DFT results

* ScRh2Sn in P4/mmm: r2SCAN unscreened free-electron (Drude) plasma energy 4.32 eV, minimum Drude plasma frequency over polarization directions 2.97 eV, position of the lowest plasmon resonance 12.15 eV, solar absorptance αs (opaque) 48 %, daylight transmission at 10 nm thickness 25 %, hyperbolic window width 0.00 eV